Computed values

MACE-MPA-0 (machine-learned potential) gives Zn2Cd4S3Se3 in P3m1, #156 a volume of the conventional unit cell (12 atoms) of 312.5 Å³ and a volume per atom of 26.04 Å³.

HSE06 hybrid DFT predicts that PdY in Cmcm, #63 has a volume of the conventional unit cell (8 atoms) of 179.7 Å³ and a volume per atom of 22.46 Å³.

revTPSS predicts that thorium nitride bromide (ThNBr) in P4/nmm, #129 has a volume of the conventional unit cell of 127.2 Å³ and a number of atoms in the cell of 6.

r²SCAN+rVV10 gives elpasolite VKCs2F6 a volume of the conventional unit cell (Z = 4) of 720.4 Å³.